## Y2MoO5 (space group C2/m)
the study of doping limits (r²SCAN, against HSE06's band edges) results
p-type doping limit above the valence-band top: -0.25 eV
n-type doping limit below the conduction-band bottom: -0.64 eV